Computed values

| Crystal | Symmetry | System | Theory | Remark | Result |
|---|---|---|---|---|---|
| TiFeP | No. 189 | - | r2SCAN meta-GGA | - | net moment 0.00 μB per atom |
| ScHf3C4 | No. 13 | - | r2SCAN meta-GGA | - | interband ε2 (3 eV) 8.0; interband ε2 (5 eV) 6.6 |
| BaAuIn3 | No. 107 | - | WC | - | density of states within about 0.4 eV of the Fermi level 0.419 states/eV per atom |
| Sr2AgIn4Al3 | P-4m2 | - | r2SCAN meta-GGA | - | reflectance (450 nm) 62 %; reflectance (550 nm) 61 %; reflectance (633 nm) 56 %; reflectance (650 nm) 56 % |
| CaV2O4 | No. 14 | - | r²SCAN+U | - | energy above hull 0.0 meV/atom; density 4.61 g/cm³ |
| LaTa3O9 | No. 62 | La-site vacancy (V_La), under the most favorable growth conditions for the defect | r²SCAN with HSE06 band edges | - | formation energy with Fermi level at valence band top (charge +3) 3.33 eV; formation energy with Fermi level at valence band top (charge +1) 4.07 eV; formation energy with Fermi level at valence band top (charge 0) 5.52 eV; formation energy with Fermi level at valence band top (charge -1) 6.24 eV; formation energy with Fermi level at valence band top (charge -3) 8.43 eV |
| K4MgAu7 | P-3m1 | - | r2SCAN meta-GGA | - | density 9.32 g/cm³; energy above competing phases 90 meV/atom; cohesive energy 2.74 eV/atom; states at Fermi level 0.29 per eV per atom |
| Cd2TeS | P3m1 | - | r2SCAN meta-GGA | - | electronic permittivity by r2SCAN 6.68 |
| WAl5 | No. 182 | - | PBEsol + SOC | - | resistivity at 300 K 11.0 μΩ cm |
| Ba2Cd2Au4ZnAg | C222 | - | PET-MAD-S 1.6 (machine-learned potential) | - | volume 24.6 Å³ per atom |
| Ag2HgIrF8 | No. 10 | - | r2SCAN meta-GGA | - | net moment 0.00 μB per atom |
| HfIr3 on GaN(10-10) | - | - | r²SCAN with HSE06 band edges | this method failed its lab check | electron barrier 1.09 eV; hole barrier 2.07 eV |